Cu2HfSe3 (C2/m), Cu on Hf's site by HSE06 -> transition level above valence band (-1/-2) 0.50 eV, transition level below conduction band (-1/-2) 0.77 eV, transition level above valence band (-2/-3) 1.25 eV, transition level below conduction band (-2/-3) 0.02 eV
Ti substituting for Ni at the NiGe(010)/Ge(001) interface, 0.78×10¹⁴/cm² by r²SCAN (remark: the Fermi level reaches a band edge; an idealized interface; this method failed its lab check) -> shift of the electron barrier (doped less clean) -0.01 eV
Pb3CdTe4 (Pm-3m) by r²SCAN+rVV10 -> density 7.94 g/cm³, energy above competing phases 57 meV/atom, cohesive energy 3.02 eV/atom, states at Fermi level 0.07 per eV per atom
ordered Mg0.5Cd0.5Te (No. 115), V_{Te} defect by HSE06 (remark: further charges may be stable) -> transition level above valence band (+2/0) 1.25 eV, transition level below conduction band (+2/0) 1.12 eV, transition level above valence band (0/-2) 2.26 eV, transition level below conduction band (0/-2) 0.11 eV
Ca5Cr3O13 (P1) by r²SCAN+U -> mean electron mass 36.00 electron masses
rocksalt yttrium bismuthide by r²SCAN+rVV10 -> density 7.94 g/cm³, cohesive energy 4.59 eV/atom, states at Fermi level 0.115 per eV per atom
HoSF (P4/nmm) by r²SCAN -> highest polar longitudinal frequency 430 cm-1
Pt8Cu2Sn (No. 12) by r²SCAN -> reflectance (450 nm) 61 %, reflectance (550 nm) 66 %, reflectance (633 nm) 69 %, reflectance (650 nm) 69 %
orthorhombic thulium orthoferrite by HSE06 (remark: 4f levels left out) -> calculated band gap 3.67 eV
CaGa2Se2S2 (No. 66) by r²SCAN -> mean electron mass 0.45 electron masses
Hf4InC2S (No. 187) by r²SCAN -> plasma frequency 3.18 eV, rms Fermi velocity 6.10 ×10⁵ m/s, resistivity times mean free path 29.9 ×10⁻¹⁶ Ω m², lowest plasma frequency 1.93 eV, highest plasma frequency 3.65 eV, resistivity times mean free path along best axis 23.0 ×10⁻¹⁶ Ω m²
CaAg4ZnGa2 (No. 166) by r²SCAN -> width of hyperbolic range 0.00 eV, mean interband ε2 from 800 to 2500 nm 37
Ca3Ag7Ga4 (No. 12) by r²SCAN -> resistivity times mean free path along worst axis 23.0 ×10⁻¹⁶ Ω m²
CoPdPt3 (No. 12) by r²SCAN -> elastic constant (C44) 62.4 GPa, elastic constant (C55) 104 GPa, elastic constant (C66) 102 GPa, elastic constant (C15) -4.0 GPa, elastic constant (C25) 7.4 GPa, elastic constant (C35) 13.2 GPa
CuSnSbS4 (Imma) by r²SCAN -> interband ε2 (0.5 eV) 0.21, interband ε2 (0.75 eV) 3.0, interband ε2 (1 eV) 5.5, interband ε2 (1.25 eV) 8.2, interband ε2 (1.5 eV) 5.1, interband ε2 (2 eV) 3.5
Na2AlGeO3N (No. 31) by a calculation of effective masses (r²SCAN on HSE06's structure, without spin-orbit coupling) -> holes' distance to the next band at their edge 0.09 eV
Zr2Pd2Cu (No. 127) by r²SCAN -> mean Bader charge (Zr) 1.66 e, mean Bader charge (Pd) -1.45 e, mean Bader charge (Cu) -0.43 e
V3CrB8 (No. 191) by MACE-MPA-0 (machine-learned potential) -> energy of formation -0.66 eV per atom
ZrTi3Fe2 (P4/mmm) by r²SCAN -> interband ε2 (0.5 eV) 70, interband ε2 (0.75 eV) 53, interband ε2 (1 eV) 37, interband ε2 (1.25 eV) 30, interband ε2 (1.5 eV) 30, interband ε2 (2 eV) 24
HfSi2 on Si(110), with segregated Mo by r²SCAN with HSE06 band edges (remark: this method failed its lab check) -> electron barrier 0.53 eV, hole barrier 0.58 eV
C15H13ClO4 (No. 2) by r²SCAN+rVV10 -> hole mass (at 6° from a) 10 m_e, hole mass (at 6° from [01−1]) 34 m_e, hole mass (at 22° from [011]) 47 m_e
CuSc0.1Ga0.9O2 (No. 166), random substitutional alloy by HSE06 -> calculated band gap with spin-orbit coupling 2.55 eV, least direct gap at the points calculated 3.97 eV, calculated gap bowing 0.61 eV
CuSnO3 (P-1) by r²SCAN+U -> bulk modulus 128 GPa
CrMo2O8 (No. 164) by N12-SX -> largest spin moment on one atom 1.965 μB